formula, space group, functional, dip position in the reflection spectrum [nm], reflectance R(λ_dip) [%]
ScHf3Ir2, No. 26, r²SCAN, 450, 42
LaZn2Si2, No. 139, r²SCAN, 490, 48
Sc6Ru5As, Immm, r²SCAN, 480, 42
SrCu4Al6, No. 187, r²SCAN, 490, 62
Hf4In2CN, P-3m1, r²SCAN, 580, 50
HfPd3Ga2, P-3m1, r²SCAN, 410, 39
ZrIr4Zn2Ge, No. 123, r²SCAN, 530, 47
Ti4Al2ON, No. 164, r²SCAN, 580, 49
MnCoPt2, No. 123, r²SCAN, 690, 59
CeNdN2, No. 166, r²SCAN, 520, 22
Ti8PtAg3, No. 123, r²SCAN, 580, 58
Hf2TiRh3, Immm, r²SCAN, 400, 47
La4CoSnSb, No. 63, r²SCAN, 440, 40
Hf3C2, No. 166, r²SCAN, 740, 40
Ba2Ag3AuSb4, No. 115, r2SCAN+rVV10, 690, 35
BaSrAgSn, F-43m, r²SCAN, 620, 36
La4PS3, No. 139, r2SCAN+rVV10, 590, 8
La3Al2Ge4, No. 12, r²SCAN, 500, 48
SrLa4Te5, No. 139, r2SCAN+rVV10, 510, 10
Co2NiPt, No. 119, r²SCAN, 600, 64
SrAgGa6, No. 123, r²SCAN, 630, 58
Sc3SiN, Pm-3m, r²SCAN, 560, 27
Ba2Ag3In6, No. 189, r²SCAN, 610, 56
LaCuGaAl2, No. 44, r²SCAN, 470, 53
PrPt, No. 63, r²SCAN, 720, 38
HfSiSe, No. 129, r²SCAN, 630, 32
MnAu3, No. 123, r²SCAN, 560, 55
NiPd5Se8, F-43m, r²SCAN, 510, 45
PdAlSi, No. 216, r²SCAN, 540, 20
PtAuZn2, No. 139, r²SCAN, 420, 43
Ti5Ru6As, No. 71, r²SCAN, 580, 56
CaPtIn6, P4/mmm, r²SCAN, 740, 57